Calculated properties

BaAlGe in P-6m2, no. 187 by DFT (r2SCAN) → unit cell volume (Z = 1) 85.41 Å³
SrMnF6 in R-3m by SevenNet-l3i5 (machine-learned potential) → unit cell volume (hexagonal axes) 317.9 Å³, number of formula units Z 3, volume per atom 13.24 Å³